According to DFT-r2SCAN, the Hf-Fe-Zn compound Hf₃Fe₈Zn [R3m] has an energy above hull (E_hull) of 42 meV/atom, an E_coh per atom of 4.98 eV per atom, a Fermi-level density of states of 0.76 per eV per atom, a bare Sommerfeld coefficient of 21.5 mJ/(mol K²), a crystallographic density Dx of 10.36 g/cm^3 and a SOC-corrected formation energy of -0.161 eV per atom.

According to DFT-r2SCAN, the Mg-Ag-Au compound Mg₂AgAu₅ [Pbam] has an energy above hull (E_hull) of 16 meV/atom, an E_coh per atom of 3.29 eV per atom, a Fermi-level density of states of 0.28 per eV per atom, a bare Sommerfeld coefficient of 5.20 mJ/(mol K²), a crystallographic density Dx of 13.69 g/cm^3 and a SOC-corrected formation energy of -0.377 eV per atom.

At the DFT-r2SCAN level, URu4B4 [I41/acd] shows an energy above hull (E_hull) of 0.0 meV/atom, an E_coh per atom of 6.65 eV per atom, a Fermi-level density of states of 0.06 per eV per atom, a bare Sommerfeld coefficient of 1.17 mJ/(mol K²), a crystallographic density Dx of 10.87 g/cm^3 and a SOC-corrected formation energy of -0.502 eV per atom. In the lab, URu4B4 (phase not stated) shows a Sommerfeld coefficient of 170.1 mJ/(mol K²).

According to DFT-r2SCAN, Ag8Au [I4/mmm] has an energy above hull (E_hull) of 0.0 meV/atom, an E_coh per atom of 2.96 eV per atom, a Fermi-level density of states of 0.23 per eV per atom, a bare Sommerfeld coefficient of 4.86 mJ/(mol K²), a crystallographic density Dx of 11.31 g/cm^3 and a SOC-corrected formation energy of -0.029 eV per atom.

According to DFT-r2SCAN, Cu₃SbSe₄ [P4̄3m] has an energy above hull (E_hull) of 0.0 meV/atom, an E_coh per atom of 3.27 eV per atom, a Fermi-level density of states of 0.26 per eV per atom, a bare Sommerfeld coefficient of 4.96 mJ/(mol K²), a crystallographic density Dx of 5.76 g/cm^3 and a SOC-corrected formation energy of -0.229 eV per atom. Experimentally, Cu3SbSe4 (I-42m) has a density of 6 g/cm³ (298 K, pycnometric) and a formation enthalpy of -178.6 kJ/mol (298 K, EMF).

According to DFT-r2SCAN, the Fe-Pt-Al compound Fe₂Pt₈Al [C2/m] has an energy above hull (E_hull) of 69 meV/atom, an E_coh per atom of 5.70 eV per atom, a Fermi-level density of states of 0.66 per eV per atom, a bare Sommerfeld coefficient of 17.1 mJ/(mol K²), a crystallographic density Dx of 17.45 g/cm^3 and a SOC-corrected formation energy of -0.374 eV per atom.

At the DFT-r2SCAN level, Pd5Pt5Al2 [C2/m] shows an energy above hull (E_hull) of 27 meV/atom, an E_coh per atom of 5.14 eV per atom, a Fermi-level density of states of 0.70 per eV per atom, a bare Sommerfeld coefficient of 19.9 mJ/(mol K²), a crystallographic density Dx of 14.62 g/cm^3 and a SOC-corrected formation energy of -0.452 eV per atom.

According to DFT-r2SCAN, BaCrCuAs₂ (barium chromium copper arsenide) [I4̄m2] has an energy above hull (E_hull) of 0.0 meV/atom, an E_coh per atom of 3.75 eV per atom, a Fermi-level density of states of 0.39 per eV per atom, a bare Sommerfeld coefficient of 4.55 mJ/(mol K²) and a crystallographic density Dx of 6.06 g/cm^3.

At the DFT-r2SCAN level, Cu₂PS₄ [I4̄2m] shows an energy above hull (E_hull) of 0.0 meV/atom, an E_coh per atom of 3.61 eV per atom, a Fermi-level density of states of 0.69 per eV per atom, a bare Sommerfeld coefficient of 11.34 mJ/(mol K²) and a crystallographic density Dx of 3.49 g/cm^3.

According to DFT-r2SCAN, Nb₃CoB₇ (niobium cobalt boride) [Cmcm] has an energy above hull (E_hull) of 41 meV/atom, an E_coh per atom of 6.76 eV per atom, a Fermi-level density of states of 0.37 per eV per atom, a bare Sommerfeld coefficient of 9.5 mJ/(mol K²) and a crystallographic density Dx of 6.89 g/cm^3.

At the r2SCAN+rVV10 level, ordered Mg₀.₂Hg₀.₈Te [P3m1] shows an energy above hull (E_hull) of 11 meV/atom, an E_coh per atom of 2.05 eV per atom, a Fermi-level density of states of 0.004 per eV per atom, a bare Sommerfeld coefficient of 0.018 mJ/(mol K²), a crystallographic density Dx of 7.05 g/cm^3 and a SOC-corrected formation energy of -0.336 eV per atom.

According to r2SCAN+rVV10, LaRh4Bi12 [Im-3] has an energy above hull (E_hull) of 34 meV/atom, an E_coh per atom of 3.70 eV per atom, a Fermi-level density of states of 0.56 per eV per atom, a bare Sommerfeld coefficient of 22.4 mJ/(mol K²), a crystallographic density Dx of 11 g/cm^3 and a SOC-corrected formation energy of -0.237 eV per atom.